Computed values

At the PBEsol level, HfTiRh₆In₄ (Amm2) shows a unit cell volume of 384.9 Å³ and a number of atoms in the cell of 24. At the r2SCAN level, hafnium nitride (HfN) (P6₃/mmc) shows a unit cell volume of 93.02 Å³ and a number of formula units Z of 4.